First-principles data

nickel rhodium zinc germanide (NiRhZnGe) in I-4m2 by DFT-r2SCAN => states at the Fermi level per eV per atom of its element (Ni 3d) 0.44, states at the Fermi level per eV per atom of its element (Rh 4d) 0.40, states at the Fermi level per eV per atom of its element (Zn 3d) 0.011, states at the Fermi level per eV per atom of its element (Ge 4s) 0.079, states at the Fermi level per eV per atom of its element (Ge 4p) 0.29
calcium copper germanide (Ca2Cu3Ge) in P63/mmc by DFT-r2SCAN => mean interband ε2 from 800 to 2500 nm 33
Mo3Ga (110) contact to orthorhombic perovskite BaTiO3 (010) by r²SCAN+rVV10 with HSE06 band edges (remark: this method failed a lab check: a barrier's change between two metals on one substrate) => electron barrier 0.113 eV, hole barrier 3.40 eV
BiSn3Te6 in P21/m by r²SCAN+rVV10 => states at the Fermi level 0.24 per eV per atom
intermetallic Zr4CuGa in I422 by DFT-r2SCAN => energy of formation -0.31 eV/atom
BeCu2SiSe4 in I-42m, N_Se defect, in the growth that favours it most by r²SCAN with HSE06 band edges => formation energy with Fermi level at valence band top (charge 0) 2.57 eV, formation energy with Fermi level at valence band top (charge -1) 2.65 eV
amorphous HfO2, S_Hf defect, mean over sites by DFT-HSE06 (remark: this method missed its lab check; a learned potential made the glass) => vertical level above valence band (charge +1 to 0) 3.05 eV, vertical level below conduction band (charge +1 to 0) 2.57 eV, vertical level above valence band (charge -1 to 0) 0.88 eV, vertical level below conduction band (charge -1 to 0) 4.73 eV
Ga5As3Se3 in Pmm2 by r²SCAN+rVV10 => bulk modulus 54 GPa
C8H14F3PS in P-1 by DFT-HSE06 => theoretical band gap 5.24 eV
ordered ZrSe1.5S1.5 in Pm by r²SCAN+rVV10 => elastic constant (C46) 1.6 GPa
rubidium thallium tantalum fluoride (RbTl2TaF8) in P2/m by DFT-r2SCAN => mean electron mass 1.20 m_e
AuSeO3 in P-1 by optB86b-vdW => energy of formation -0.50 eV/atom
calcium palladium telluride (Ca2Pd6Te) in C2/m by DFT-r2SCAN => states at the Fermi level per eV per atom of its element (Ca 3d) 0.20, states at the Fermi level per eV per atom of its element (Pd 4d) 0.43, states at the Fermi level per eV per atom of its element (Te 5s) 0.060, states at the Fermi level per eV per atom of its element (Te 5p) 0.74
copper vanadium oxide (Cu2V2O7) in Fdd2, O(1s) photoemission peak, reference: IrO2, in space group 136 by DFT-r2SCAN => binding energy from the valence band top 528.58 eV, binding energy shift -1.42 eV, initial state part of the shift -2.36 eV, screening part of the shift 0.94 eV
single-layer PbI2 supported on Sb (01-12) by r²SCAN+rVV10 => unrelaxed work of separation 0.226 J/m², spacing 3.611 Å, work function of the contact 4.184 eV, change of vacuum level on adding the sheet -0.059 eV
In3CuSb2Te2 in P-4m2, -3% uniaxial strain along [100] by DFT-r2SCAN (remark: without LO-TO splitting) => top optical phonon 188 cm-1
ordered Zr0.25Ti0.75 in Pmm2 by DFT-r2SCAN => interband ε2 (0.5 eV) 46, interband ε2 (0.75 eV) 53, interband ε2 (1 eV) 46, interband ε2 (1.25 eV) 41, interband ε2 (1.5 eV) 32, interband ε2 (2 eV) 32
Ba2MgC6O6N6 in R-3 by DFT-r2SCAN => energy above hull 2 meV/atom, cohesive energy 5.95 eV/atom, density 3.83 g/cm³
Fe5Ge3 in C2/c by DFT-r2SCAN => mean Bader charge (Fe) 0.19 e, mean Bader charge (Ge) -0.31 e
silver copper tantalum selenide (AgCu2TaSe4) in P-42m, Se_i defect by r²SCAN+rVV10 with HSE06 band edges => transition level above valence band (+1/0) 0.35 eV, transition level below conduction band (+1/0) 1.96 eV, transition level above valence band (0/-1) 2.25 eV, transition level below conduction band (0/-1) 0.06 eV
Mo3Au2 in I4/mmm by optB86b-vdW => density of states within about 0.2 eV of the Fermi level 0.779 states/eV per atom
rhombohedral Ca3SiO5 in R3m by DFT-r2SCAN => powder d 0.29 pm/V, largest d with pump and harmonic polarised alike 0.39 pm/V, Miller ratio 0.032 pm/V
intermetallic PdSn2 in Fm-3m, +1.5% uniaxial strain along [001] by DFT-HSE06 (remark: doubtful: the k-mesh, or the interpolation on it, may be too coarse) => density of states within about 0.2 eV of the Fermi level 0.325 states/eV per atom, energy relative to the unstrained cell 0.098 meV/atom, uniaxial stress, positive in tension 0.413 GPa
InP (110) on a CuGaS2 (110) substrate by r²SCAN+rVV10 with HSE06 band edges => valence offset (film less substrate) 0.14 eV, conduction offset (film less substrate) -0.66 eV